DFT results

| Crystal | Space group | Theory | Size of the longitudinal piezoelectric coefficient d along c [pC/N] |
|---|---|---|---|
| magnesium tantalum nitride Mg2TaN3 | Cmc21 | r²SCAN, for one domain at 0 K | 24.9 |